BEEF-vdW gives rhombohedral InFBrI (No. 160) a conventional cell volume (hexagonal axes, Z = 3) of 332.1 Å³ and a volume per atom of 27.67 Å³. DFT-r2SCAN predicts that tetragonal LiBiSiS₄ (No. 126) has a conventional cell volume (Z = 4) of 650.4 Å³ and a volume per atom of 23.23 Å³. DFT-PBEsol predicts that monoclinic AgNbO₃ (No. 14) has a conventional cell volume of 239.3 Å³ and a number of formula units Z of 4. DFT-PBEsol predicts that orthorhombic ordered AlTe₀.₂₅Se₀.₂₅S₀.₅ (No. 42) (remark: doubtful: it relaxed to a cell whose proportions differ from the given one's by over 8%) has a conventional cell volume of 722.3 Å³ and a number of atoms in the cell of 32. PET-OMat-S (machine-learned potential) gives In5AlN4P2 (P3m1) a conventional cell volume of 217.6 Å³ and a number of atoms in the cell of 12. PET-OMat-S (machine-learned potential) predicts that tetragonal ordered InP₀.₂As₀.₄Sb₀.₄ (No. 119) has a conventional cell volume (20 atoms) of 632.0 Å³ and a volume per atom of 31.60 Å³. DFT-r2SCAN gives monoclinic SnSi₂S₆ (No. 15) a conventional cell volume (36 atoms) of 864.7 Å³. PBE+D3(BJ) predicts that orthorhombic PbO (No. 31) has a conventional cell volume (Z = 2) of 75.48 Å³. PET-OMat-S (machine-learned potential) gives orthorhombic MnPdCo₅Ni (No. 38) a conventional cell volume of 187.1 Å³, a number of atoms in the cell of 16 and a volume per atom of 11.69 Å³. DFT-r2SCAN gives tetragonal InTe (I4/mcm) a conventional cell volume of 533.1 Å³ and a number of atoms in the cell of 16. DFT-r2SCAN predicts that rhombohedral LaYO₃ (No. 148) has a conventional cell volume (hexagonal axes) of 481.5 Å³ and a number of formula units Z of 6. r²SCAN+rVV10 predicts that tetragonal ScNbN₂ (No. 123) has a conventional cell volume (4 atoms) of 43.24 Å³. HISS predicts that tetragonal MoRuNi₂ (No. 139) has a conventional cell volume of 96.79 Å³ and a number of formula units Z of 2. DFT-PBEsol gives PbMg7S6Se2 (P3m1) a conventional cell volume (16 atoms) of 394.5 Å³. DFT-PBEsol gives orthorhombic BaCaZn₂Sn₂ (No. 44) a conventional cell volume of 660.3 Å³, a number of formula units Z of 4 and a volume per atom of 27.51 Å³. DFT-r2SCAN gives rhombohedral Pt₄Sn₆Sb₃Te₃ (No. 146) a conventional cell volume (hexagonal axes, 48 atoms) of 1282 Å³ and a volume per atom of 26.70 Å³. DFT-r2SCAN predicts that Pd2Si5GeP4 (P1) has a conventional cell volume of 209.4 Å³ and a number of formula units Z of 1. r²SCAN+rVV10 gives hexagonal CsSrAs (No. 189) a conventional cell volume of 336.0 Å³ and a number of atoms in the cell of 9. PET-OMat-S (machine-learned potential) predicts that orthorhombic Cs₂PbSb₂ (No. 72) has a conventional cell volume (Z = 4) of 1017 Å³. HISS+SOC predicts that Sr2AuAl (R3m) has a conventional cell volume (hexagonal axes) of 434.1 Å³ and a number of formula units Z of 3. PET-OMat-S (machine-learned potential) predicts that orthorhombic FeCoPt₂ (No. 65) has a conventional cell volume (Z = 2) of 110.0 Å³ and a volume per atom of 13.76 Å³. DFT-HSE06 gives rhombohedral Ba₃Lu₄O₉ (No. 155) a conventional cell volume (hexagonal axes, 48 atoms) of 780.0 Å³. DFT (LDA) predicts that ZrIrPdAl (F-43m) has a conventional cell volume (16 atoms) of 249.8 Å³. DFT-r2SCAN predicts that tetragonal K₂Ir₄BP₃ (No. 99) has a conventional cell volume (10 atoms) of 195.8 Å³ and a volume per atom of 19.58 Å³. r²SCAN+D3(BJ)-ATM predicts that monoclinic SrCu₃SO₃ (No. 6) has a conventional cell volume of 123.3 Å³, a number of atoms in the cell of 8 and a volume per atom of 15.41 Å³. DFT-r2SCAN gives cubic WO₃ a conventional cell volume of 54.80 Å³ and a number of formula units Z of 1. PET-MAD-S 1.6 (machine-learned potential) gives tetragonal Al₄AsSb₃ (No. 115) a conventional cell volume of 222.5 Å³ and a number of formula units Z of 1. DFT-r2SCAN gives rhombohedral Ga₂Ti₅O₃ (No. 160) a conventional cell volume (hexagonal axes, 30 atoms) of 394.8 Å³. AM05 predicts that trigonal ordered CdS₀.₅Se₀.₅ (No. 156) has a conventional cell volume (4 atoms) of 108.6 Å³. DFT-r2SCAN gives orthorhombic CuAgIn₂Sn₂Se₈ (No. 44) a conventional cell volume (Z = 2) of 705.7 Å³ and a volume per atom of 25.20 Å³. DFT-r2SCAN predicts that cubic AgTe₃ (No. 229) has a conventional cell volume of 228.2 Å³ and a number of atoms in the cell of 8. DFT-r2SCAN predicts that rhombohedral Sr₃GaN₃ (No. 160) has a conventional cell volume (hexagonal axes, Z = 3) of 417.1 Å³.